Computed values

We ran HSE06 on hexagonal Ti3Ru3BP2 (P-62m) and found that its electronic DOS in a window of about ±0.2 eV centered on the Fermi energy is 0.404 states/eV per atom.
We ran PBEsol on orthorhombic PtPd3Ge2Si2 (Amm2) (constrained to the PtNi3Ge2Si2 lattice) and found that its electronic DOS in a window of about ±0.2 eV centered on the Fermi energy is 0.204 states/eV per atom.
We ran r2SCAN on ZrTe2 (P63mc) and found that its electronic DOS in a window of about ±0.2 eV centered on the Fermi energy is 0.247 states/eV per atom.
We ran r2SCAN on Sr2Au (Pnnm) and found that its electronic DOS in a window of about ±0.2 eV centered on the Fermi energy is 0.590 states/eV per atom.
We ran r²SCAN+D3(BJ)-ATM on orthorhombic Ag3Sn (+4.5% [010]/[001] shear strain) and found that its electronic DOS in a window of about ±0.2 eV centered on the Fermi energy is 0.264 states/eV per atom, its strain-induced change in total energy is 3.389 meV/atom and its σ_shear is 1.305 GPa.
When trigonal LaAu2AgAl2 (P-3m1) (constrained to the SrAu2AgAl2 lattice) is calculated with OFR2, the electronic DOS in a window of about ±0.2 eV centered on the Fermi energy is 0.499 states/eV per atom.
When tetragonal TiRuPdGa (I-4m2) (constrained to the ZrRuPdGa lattice) is calculated with LDA, the electronic DOS in a window of about ±0.2 eV centered on the Fermi energy is 0.369 states/eV per atom and the average electron speed at the Fermi level is 5.057 10⁵ m/s.
When orthorhombic Ir5Ni (Cmmm) (constrained to the Ir5Pt lattice) is calculated with r2SCAN, the electronic DOS in a window of about ±0.2 eV centered on the Fermi energy is 1.332 states/eV per atom.
When tetragonal Fe3TlCd2 (P4/mmm) is calculated with r2SCAN, the electronic DOS in a window of about ±0.2 eV centered on the Fermi energy is 0.459 states/eV per atom, the spin polarization P close to the Fermi level is -43.47 %, the maximum local spin moment is 3.074 Bohr magnetons and the mL (most magnetic element) is 0.055 Bohr magnetons.
When tetragonal Sc5SiS4 (I4/m) is calculated with rMS-RPBEl, the electronic DOS in a window of about ±0.2 eV centered on the Fermi energy is 0.393 states/eV per atom.
We ran HISS on the (010) surface of La6CO5 (C2/m) (10.9 Å film) and found that its electronic DOS in a window of about ±0.2 eV centered on the Fermi energy is 0.494 states/eV per atom.
We ran PBEsol on hexagonal Zr6GaSi (P-6m2) (constrained to the Ti6GaSi lattice) and found that its electronic DOS in a window of about ±0.2 eV centered on the Fermi energy is 0.519 states/eV per atom.
We ran LDA on tetragonal Pt5Ni4Cu (P4/mmm) and found that its electronic DOS in a window of about ±0.2 eV centered on the Fermi energy is 1.645 states/eV per atom, its spin polarization P close to the Fermi level is -27.72 % and its maximum local spin moment is 0.562 Bohr magnetons.
When V2MoS4Se2 (P-6m2) is calculated with HSE06, the electronic DOS in a window of about ±0.2 eV centered on the Fermi energy is 0.046 states/eV per atom, the spin polarization P close to the Fermi level is 10.74 % and the maximum local spin moment is 1.199 Bohr magnetons.
When orthorhombic HfTiMo2Si4 (Pmm2) (pressurized to 6 GPa) is calculated with r2SCAN, the electronic DOS in a window of about ±0.2 eV centered on the Fermi energy is 0.402 states/eV per atom.
When a (100) film of Hf4Se (about 8 Å thick) is calculated with N12, the electronic DOS in a window of about ±0.2 eV centered on the Fermi energy is 1.215 states/eV per atom.